According to HSE, interstitial Se in SnSiSe3 [P21/c] has an ε(+2/+1) − E_v of 0.41 eV, an E_c − ε(+2/+1) of 1.80 eV, an ε(+1/0) − E_v of 0.48 eV, an E_c − ε(+1/0) of 1.73 eV, an ε(0/−2) − E_v of 1.03 eV and an E_c − ε(0/−2) of 1.18 eV.
According to HSE, a Ba vacancy in Ba2F6Zn [#139] has an ε(0/−2) − E_v of 0.75 eV and an E_c − ε(0/−2) of 6.58 eV.
At the HSE level, F substituting for Se in BaCuSe3Y [#63] (Wyckoff site 8f, x = 0, y = 0.36, z = 0.56) shows an ε(+1/0) − E_v of 1.74 eV and an E_c − ε(+1/0) of 0.04 eV.
According to r²SCAN with HSE06 band edges, Ca on Zr's site in Ca2ZrO4 [Pbam] (remark: further charges may be stable) has an ε(−1/−2) − E_v of 1.71 eV and an E_c − ε(−1/−2) of 3.75 eV.
According to HSE, Sn substituting for In complexed with an interstitial H atom in CuAu-I ordered As2GaIn (long-range-ordered alloy) has an ε(+2/0) − E_v of 0.50 eV and an E_c − ε(+2/0) of 0.13 eV.
At the r²SCAN with HSE06 band edges level, Mg substituting for Li in H6LiN3Na2 [#84] shows an ε(+1/0) − E_v of 3.96 eV and an E_c − ε(+1/0) of 0.03 eV.
At the HSE level, F substituting for N in a-O45.45Hf18.18Si18.18N18.18 (site-to-site average) (remark: this method failed its lab check in oxides; a learned potential made the glass) shows an ε(+2/0) − E_v of 2.72 eV, an E_c − ε(+2/0) of 1.66 eV, an ε(+1/−1) − E_v of 3.22 eV and an E_c − ε(+1/−1) of 1.16 eV.
According to HSE, In substituting for Cd in chalcopyrite As2CdGe has an ε(+1/0) − E_v of 0.52 eV and an E_c − ε(+1/0) of 0.00 eV.